1. orthorhombic Al₂GaSc₈ in Immm, no. 71: r2SCAN meta-GGA average partial charge on scandium by Bader partitioning 0.99 e, average partial charge on gallium by Bader partitioning -2.54 e, average partial charge on aluminum by Bader partitioning -2.70 e
2. pure-silica chabazite (silicon dioxide) in R3̄m, no. 166: r2SCAN meta-GGA average partial charge on silicon by Bader partitioning 3.37 e, average partial charge on oxygen by Bader partitioning -1.68 e
3. triclinic RuSrO₄Cl in P1̄, no. 2: r2SCAN meta-GGA average partial charge on strontium by Bader partitioning 1.69 e, average partial charge on ruthenium by Bader partitioning 2.30 e, average partial charge on chlorine by Bader partitioning -0.76 e, average partial charge on oxygen by Bader partitioning -0.81 e
4. monoclinic PdIrSb in P2₁/m, no. 11: r2SCAN meta-GGA average partial charge on iridium by Bader partitioning -0.57 e, average partial charge on palladium by Bader partitioning -0.16 e, average partial charge on antimony by Bader partitioning 0.74 e
5. orthorhombic Ag₃AsSe₄ in Pmn2₁, no. 31: r2SCAN+rVV10 average partial charge on silver by Bader partitioning 0.33 e, average partial charge on arsenic by Bader partitioning 0.64 e, average partial charge on selenium by Bader partitioning -0.41 e
6. rhombohedral MoTiC₂ in R3̄m, no. 166: r2SCAN meta-GGA average partial charge on titanium by Bader partitioning 1.79 e, average partial charge on molybdenum by Bader partitioning 1.52 e, average partial charge on carbon by Bader partitioning -1.65 e
7. monoclinic Cu₂La₂As₃O in P2₁/m, no. 11: r2SCAN meta-GGA average partial charge on lanthanum by Bader partitioning 1.79 e, average partial charge on copper by Bader partitioning 0.15 e, average partial charge on arsenic by Bader partitioning -0.85 e, average partial charge on oxygen by Bader partitioning -1.34 e
8. cubic PtAsS in P2₁3, no. 198: r2SCAN meta-GGA average partial charge on platinum by Bader partitioning -0.04 e, average partial charge on arsenic by Bader partitioning 0.52 e, average partial charge on sulfur by Bader partitioning -0.49 e
9. MnPd4PtP in P4/mmm: r2SCAN meta-GGA average partial charge on manganese by Bader partitioning 1.03 e, average partial charge on palladium by Bader partitioning -0.11 e, average partial charge on platinum by Bader partitioning -0.68 e, average partial charge on phosphorus by Bader partitioning 0.09 e
10. monoclinic MoWC in P2₁/c, no. 14: r2SCAN meta-GGA average partial charge on tungsten by Bader partitioning 0.86 e, average partial charge on molybdenum by Bader partitioning 0.81 e, average partial charge on carbon by Bader partitioning -1.67 e
11. K3In5Se8 in P422: r2SCAN+rVV10 average partial charge on potassium by Bader partitioning 0.80 e, average partial charge on indium by Bader partitioning 1.02 e, average partial charge on selenium by Bader partitioning -0.94 e
12. monoclinic MnCs₄Cl₆ in Cc, no. 9: r2SCAN+U+rVV10 average partial charge on cesium by Bader partitioning 0.86 e, average partial charge on manganese by Bader partitioning 1.36 e, average partial charge on chlorine by Bader partitioning -0.80 e
13. SrCuCr2O8 in P-1: r2SCAN+U average partial charge on strontium by Bader partitioning 1.71 e, average partial charge on copper by Bader partitioning 1.36 e, average partial charge on chromium by Bader partitioning 2.17 e, average partial charge on oxygen by Bader partitioning -0.93 e
14. CuAu-ordered InAlAs2 in P-4m2: r2SCAN+rVV10 average partial charge on indium by Bader partitioning 0.83 e, average partial charge on aluminum by Bader partitioning 2.07 e, average partial charge on arsenic by Bader partitioning -1.45 e
15. monoclinic Pu₂MnCs₂Se₆ in C2/m, no. 12: r2SCAN+rVV10 average partial charge on cesium by Bader partitioning 0.80 e, average partial charge on manganese by Bader partitioning 1.21 e, average partial charge on plutonium by Bader partitioning 1.81 e, average partial charge on selenium by Bader partitioning -1.07 e
16. rhombohedral Ga₆PdIrBa₂ in R3̄m, no. 166: r2SCAN meta-GGA average partial charge on barium by Bader partitioning 1.23 e, average partial charge on iridium by Bader partitioning -1.37 e, average partial charge on palladium by Bader partitioning -0.97 e, average partial charge on gallium by Bader partitioning -0.02 e